DFT results

At the PBEsol+DMFT level, Mo₂TaN (Cmmm, #65) shows a calculated band gap of 0.00 eV.
According to DFT-r2SCAN, AlMnNd₃S₇ (P6₃, #173) has a vibrational free energy (50 K) of 37 meV/atom, a vibrational free energy (100 K) of 34 meV/atom, a vibrational free energy (200 K) of 17 meV/atom, a vibrational free energy (298 K) of -9 meV/atom, a vibrational free energy (600 K) of -133 meV/atom and a vibrational free energy (1000 K) of -356 meV/atom.
According to DFT-r2SCAN, Ga₄Au₃Cu₇ (C2/m, #12) has a mean Bader basin volume (Cu) of 12.1 Å³, a mean Bader basin volume (Au) of 19.7 Å³ and a mean Bader basin volume (Ga) of 13.1 Å³.
According to r2SCAN+rVV10, HgCu₂GeTe₂Se₂ (Fmm2, #42) has a bulk modulus of 59 GPa.
According to r2SCAN with HSE06 band edges, a Ti interstitial (Tiᵢ) in Ti₂In₂O₇ (C2/m, #12) (in the growth that favours it most) has a formation energy with Fermi level at valence band top (charge +4) of -9.44 eV, a formation energy with Fermi level at valence band top (charge +3) of -6.63 eV, a formation energy with Fermi level at valence band top (charge +2) of -3.18 eV and a formation energy with Fermi level at valence band top (charge 0) of 4.56 eV.
According to r2SCAN+rVV10, RbBaVS4 (P21/m) has a shear modulus of 10.6 GPa, a Young's modulus of 26.8 GPa, a Poisson ratio of 0.27, a density of 3.39 g/cm³, a hydrostatic bulk modulus of 17.9 GPa and a universal anisotropy index of 1.8.
According to PET-MAD, on structures that it relaxed and DFT didn't, the Nb₂Zr₂C₃(001) surface (C2/m, #12) (remark: on (001), with the saddle 0.78 eV below the gas) has a barrier to splitting gaseous H2O by a learned potential, which relaxed the structures of 0.00 eV.
At the AK13 level, FeOI (P2/c) shows a largest spin moment on one atom of 3.882 μB.
At the SevenNet-0 (machine-learned potential) level, a neutral S-on-Se antisite defect (S_{Se}) (site 2 of 5) in a sheet of TaHf₂SSe₅ (27-atom cell, from the pure elements) shows a formation energy of -0.35 eV.
According to r2SCAN+rVV10, corrected for spin-orbit coupling, Ag₂KSbS₃ (P1̄, #2) has a formation energy of -0.54 eV/atom.
According to r2SCAN+rVV10, C₁₂H₂₀N₆O₂ (P1̄, #2) has an elastic constant (C44) of 8.4 GPa, an elastic constant (C55) of 3.9 GPa, an elastic constant (C66) of 9.4 GPa, an elastic constant (C14) of -2.0 GPa, an elastic constant (C15) of -3.3 GPa and an elastic constant (C16) of 5.7 GPa.
At the DFT-r2SCAN level, Ta4NiP (P4/mcc) shows a percent change of axes for 1 percent of volume (a) of 0.33 and a percent change of axes for 1 percent of volume (c) of 0.35.